{"compound": "YbP5", "space_group": "P21", "method": "DFT (r2SCAN)", "C11 [GPa]": 147, "C12 [GPa]": 26.3, "C13 [GPa]": 23.1, "C22 [GPa]": 100, "C23 [GPa]": 33.4, "C33 [GPa]": 95.8}
{"compound": "CaCuGe3", "space_group": "Cmmm", "method": "DFT (r2SCAN)", "formation energy from the elements [eV/atom]": -0.31}